Computed values

With r2SCAN+U fit to orders, Monte Carlo, we obtain for Ra3Mn4O9 (P-6m2) (transition: Curie) a Curie point from a fit to magnetic orderings of 99 K. Calculations on Fe2VO4 (Imma) (transition: Curie) with r2SCAN+U fit to orders, Monte Carlo yield a Curie point from a fit to magnetic orderings of 378 K. Experiment gives Fe2VO4 (spinel, Fd-3m) a Curie temperature of 440 K.